Q: What does r2SCAN give for Ti₂VZr in P4/mmm?
A: The absorptive part ε_2 of the interband dielectric function averaged from 800 to 2500 nm is 37.

Task: estimate the r2SCAN result for Mo₄TiV₃ in P4/mmm.
Answer: absorptive part ε_2 of the interband dielectric function averaged from 800 to 2500 nm 33

Task: estimate the r2SCAN result for Ag9Zn2Sn in P4/mmm.
Answer: absorptive part ε_2 of the interband dielectric function averaged from 800 to 2500 nm 36

Task: estimate the r2SCAN result for BiPd₆Sr₂ in C2/m.
Answer: absorptive part ε_2 of the interband dielectric function averaged from 800 to 2500 nm 31

Task: estimate the r2SCAN result for HfPtRh in P6₃/mmc.
Answer: absorptive part ε_2 of the interband dielectric function averaged from 800 to 2500 nm 30

Q: What does r2SCAN give for Ge₄La₃Pt₄ in Immm?
A: The absorptive part ε_2 of the interband dielectric function averaged from 800 to 2500 nm is 27.

Q: What does r2SCAN give for Mg8PtSi2 in C2/m?
A: The absorptive part ε_2 of the interband dielectric function averaged from 800 to 2500 nm is 34.

Q: What does r2SCAN give for NbSe₃Ta in P2₁/m?
A: The absorptive part ε_2 of the interband dielectric function averaged from 800 to 2500 nm is 16.

Q: What does r2SCAN give for LaRu₂Sb₂ in I4/mmm?
A: The absorptive part ε_2 of the interband dielectric function averaged from 800 to 2500 nm is 19.

Q: What does r2SCAN give for Ga₂PtZr₂ in C2/m?
A: The absorptive part ε_2 of the interband dielectric function averaged from 800 to 2500 nm is 36.

Task: estimate the r2SCAN result for Ca2LaSc in P4mm.
Answer: absorptive part ε_2 of the interband dielectric function averaged from 800 to 2500 nm 44

Task: estimate the r2SCAN+rVV10 result for La8IrPt3Te4 in R-3m.
Answer: absorptive part ε_2 of the interband dielectric function averaged from 800 to 2500 nm 15

Task: estimate the r2SCAN+rVV10 result for Se₆Ta₂Ti in C2/m.
Answer: absorptive part ε_2 of the interband dielectric function averaged from 800 to 2500 nm 12

Q: What does r2SCAN give for CuPt₂ in Cmcm?
A: The absorptive part ε_2 of the interband dielectric function averaged from 800 to 2500 nm is 67.

Q: What does r2SCAN give for AgAu₂Mg₄Pd in R3̄m?
A: The absorptive part ε_2 of the interband dielectric function averaged from 800 to 2500 nm is 26.

Task: estimate the r2SCAN result for AlBaGe₃ in Fmm2.
Answer: absorptive part ε_2 of the interband dielectric function averaged from 800 to 2500 nm 22

Task: estimate the r2SCAN result for BaMgSi₂Zn₂ in P3̄m1.
Answer: absorptive part ε_2 of the interband dielectric function averaged from 800 to 2500 nm 15

Task: estimate the r2SCAN result for Au₁₀BaPd₂ in Fmmm.
Answer: absorptive part ε_2 of the interband dielectric function averaged from 800 to 2500 nm 34

Q: What does r2SCAN give for Ru₅TaZr₄ in P4/mmm?
A: The absorptive part ε_2 of the interband dielectric function averaged from 800 to 2500 nm is 32.

Task: estimate the r2SCAN result for AgInMg₅ in P4/mmm.
Answer: absorptive part ε_2 of the interband dielectric function averaged from 800 to 2500 nm 43

Task: estimate the r2SCAN result for AlAu₂Nb₂ in Cmmm.
Answer: absorptive part ε_2 of the interband dielectric function averaged from 800 to 2500 nm 34

Q: What does r2SCAN give for Sb₂ScZr₂ in P4/mbm?
A: The absorptive part ε_2 of the interband dielectric function averaged from 800 to 2500 nm is 32.

Q: What does r2SCAN give for AsRh₄Zn₃ in P4/mmm?
A: The absorptive part ε_2 of the interband dielectric function averaged from 800 to 2500 nm is 25.

Q: What does r2SCAN give for GePd₅ in C2/m?
A: The absorptive part ε_2 of the interband dielectric function averaged from 800 to 2500 nm is 53.

Task: estimate the r2SCAN result for AlHfNi₂ in P6₃/mmc.
Answer: absorptive part ε_2 of the interband dielectric function averaged from 800 to 2500 nm 23

Q: What does r2SCAN give for InMg₃Pt₃ in R3̄m?
A: The absorptive part ε_2 of the interband dielectric function averaged from 800 to 2500 nm is 41.

Task: estimate the r2SCAN result for C₂IrY in Amm2.
Answer: absorptive part ε_2 of the interband dielectric function averaged from 800 to 2500 nm 11

Task: estimate the r2SCAN result for Ga₃GePtRhSc₃ in P6̄.
Answer: absorptive part ε_2 of the interband dielectric function averaged from 800 to 2500 nm 24

Q: What does r2SCAN+rVV10 give for Bi₃La₈SnTe₄ in R3̄m?
A: The absorptive part ε_2 of the interband dielectric function averaged from 800 to 2500 nm is 2.2.

Q: What does r2SCAN give for AuBa₂PdSr₆ in Fm3̄m?
A: The absorptive part ε_2 of the interband dielectric function averaged from 800 to 2500 nm is 27.

Task: estimate the r2SCAN result for Ca2Pd6P in R-3m.
Answer: absorptive part ε_2 of the interband dielectric function averaged from 800 to 2500 nm 33

Task: estimate the r2SCAN result for Nb₅OPt₃ in P6₃/mcm.
Answer: absorptive part ε_2 of the interband dielectric function averaged from 800 to 2500 nm 54